Crystal & Space group & Case & Method & Remark & Result \\
\hline
F6In2Zr & P-3m1 & - & r2SCAN meta-GGA & - & shear modulus 9.2 GPa; Young's modulus 22.0 GPa; Poisson ratio 0.20; density 3.78 g/cm³; hydrostatic bulk modulus 11.4 GPa; universal anisotropy index 1.2 \\
BrCa2FeO3 & P4/nmm & - & HSE06 hybrid DFT & - & sizes of the largest moments within atomic spheres (Fe) 3.81 μB; sizes of the largest moments within atomic spheres (O) 0.18 μB \\
1T-tin diselenide & P-3m1 & F substituting for Se (F_Se) & DD-RSH-CAM & further charges may be stable & transition level above valence band (+1/0) 1.43 eV; transition level below conduction band (+1/0) 0.02 eV \\
Pt3RhZn4 & P4/mmm & - & SevenNet-0 (machine-learned potential) & - & shear modulus (Hill average) 17.49 GPa; Young's modulus (Hill average) 50.66 GPa; elastic constant C11 217.9 GPa; elastic constant C12 108.5 GPa; elastic constant C13 159.5 GPa; elastic constant C33 182.6 GPa \\
hexagonal ZrO & P-62m & - & r2SCAN meta-GGA & without LO-TO splitting & top optical phonon 529 cm⁻¹ \\
Ga5In2P6Sb & R3m & - & GW (G₀W₀@r2SCAN) & - & calculated smallest direct gap 0.923 eV \\
Ir5Ni7 & P3m1 & - & PBEsol+DMFT & - & largest lasting moment of a d shell in the paramagnet 0.355 μB; largest instantaneous moment of a d shell 1.053 μB; mass enhancement of the quasiparticles 1.636 \\
CaMnSe3Sr & Cmcm & - & r2SCAN+rVV10 & - & hole mass (along c) 1.8 m_e; hole mass (along b) 3.6 m_e; hole mass (along a) 15 m_e \\
tantalum(V) nitride (Ta3N5) & Cmcm & - & r2SCAN meta-GGA & - & vibrational free energy (50 K) 74 meV/atom; vibrational free energy (100 K) 73 meV/atom; vibrational free energy (200 K) 64 meV/atom; vibrational free energy (298 K) 48 meV/atom; vibrational free energy (600 K) -36 meV/atom; vibrational free energy (1000 K) -201 meV/atom \\
CsGeLaS4 & P21/m & - & r2SCAN+rVV10 & - & mean electron mass 1.00 electron masses \\
ordered Mg0.5Cd0.25Zn0.25Se & I-42m & - & HSE06 hybrid DFT & - & calculated band gap 2.7 eV \\
ordered Cd0.5Zn0.5Te & I-42d & - & r2SCAN+rVV10 & - & mean on site force constant (Cd) 79 N/m; mean on site force constant (Zn) 84 N/m; mean on site force constant (Te) 116 N/m \\
ordered ZnSn0.5Si0.5As2 & I-4 & Al substituting for Zn (Al_Zn), Wyckoff position 2a (0, 0, 0) & r2SCAN with HSE06 band edges & - & transition level above valence band (+1/0) 1.36 eV; transition level below conduction band (+1/0) 0.01 eV \\
CaS(100) (Fm-3m) grown on AgLaOS(102) (P4/nmm) & - & - & r2SCAN+rVV10 with HSE06 band edges & - & valence offset (film less substrate) -0.657 eV; conduction offset (film less substrate) 0.345 eV \\
RaCa2(CO3)2F2 & Cmcm & - & r2SCAN meta-GGA & - & distance to the next valence band 0.03 eV \\
Be2PoTe & P-4m2 & interstitial H atom (H_i) & r2SCAN, against HSE06's band edges & - & defect's donor level, below the conduction-band bottom 1.48 eV; defect's acceptor level, above the valence-band top 0.61 eV; defect's deepest level, from the nearer band edge 0.61 eV; formation energy of interstitial H⁺ at the valence-band top 1.53 eV \\